Simulation summary

Task: estimate the HSE result for Mn4C2PSe (P-6m2).
Answer: calculated bandgap 0.00 eV

Task: estimate the HSE result for CaRhSi (P4/nmm).
Answer: calculated bandgap 0.00 eV

Q: What does HSE give for AgCuGeTe$_{4}$Zn (#82)?
A: The calculated bandgap is 1.01 eV.

Task: estimate the HSE result for PdAl2 (Fm-3m).
Answer: calculated bandgap 0.00 eV